Computed values

Formula	Space group	Method	Result
Zn2P2Se6	C2/m	r2SCAN+rVV10	electric field gradient V_zz at Zn -0.92 ×10²¹ V/m²; asymmetry parameter η of the Zn EFG tensor 0.09; magnitude of C_Q(Zn) 2.72 MHz; maximum zinc nuclear quadrupole resonance (NQR) frequency 0.813 MHz; electric field gradient V_zz at P -0.28 ×10²¹ V/m²; asymmetry parameter η of the P EFG tensor 0.17
MgHf	P-3m1	r2SCAN	electric field gradient V_zz at Mg -1.27 ×10²¹ V/m²; asymmetry parameter η of the Mg EFG tensor 0.00; magnitude of C_Q(Mg) 6.11 MHz; maximum magnesium nuclear quadrupole resonance (NQR) frequency 1.83 MHz; electric field gradient V_zz at Hf 16.0 ×10²¹ V/m²; asymmetry parameter η of the Hf EFG tensor 0.00